Computed values

According to band alignment (HSE06, as a correction to r²SCAN+rVV10), the (100) surface of BeInAlTe4 in I-4 (against: ZnTe) has a barrier for electrons from ZnTe by HSE06 of -1.15 eV, a barrier for holes from ZnTe by HSE06 of 0.58 eV and a limiting barrier from ZnTe by HSE06 of -1.15 eV.